Within r²SCAN, MgSeO3 (space group Pnma) is found to have a Bader partial charge averaged over Mg sites of 1.78 e, a Bader partial charge averaged over Se sites of 2.12 e and a Bader partial charge averaged over O sites of -1.30 e.
Within r²SCAN, In4Rh2Zr5 (space group Pbam) is found to have a Bader partial charge averaged over Zr sites of 1.27 e, a Bader partial charge averaged over Rh sites of -1.75 e and a Bader partial charge averaged over In sites of -0.72 e.
Au2Rb6O (space group P21/c) was studied in r²SCAN, where its Bader partial charge averaged over Rb sites equals 0.65 e, its Bader partial charge averaged over Au sites equals -1.14 e and its Bader partial charge averaged over O sites equals -1.49 e.
Within r²SCAN, VSi2 (space group I4/mmm) is found to have a Bader partial charge averaged over V sites of 0.88 e and a Bader partial charge averaged over Si sites of -0.44 e.
Within r2SCAN+rVV10, SnCs2Se2S (space group C2/m) is found to have a Bader partial charge averaged over Cs sites of 0.81 e, a Bader partial charge averaged over Sn sites of 1.38 e, a Bader partial charge averaged over Se sites of -0.99 e and a Bader partial charge averaged over S sites of -1.01 e.
Within r²SCAN, Hf4Co4Ge7 (space group I4/mmm) is found to have a Bader partial charge averaged over Hf sites of 1.44 e, a Bader partial charge averaged over Co sites of -0.30 e and a Bader partial charge averaged over Ge sites of -0.65 e.
Within r2SCAN+rVV10, Sn2SrTe4 (space group Cmcm) is found to have a Bader partial charge averaged over Sr sites of 1.47 e, a Bader partial charge averaged over Sn sites of 0.74 e and a Bader partial charge averaged over Te sites of -0.74 e.
Dy2EuS4 (space group Pnma) was studied in r²SCAN, where its Bader partial charge averaged over Eu sites equals 1.54 e, its Bader partial charge averaged over Dy sites equals 1.96 e and its Bader partial charge averaged over S sites equals -1.36 e.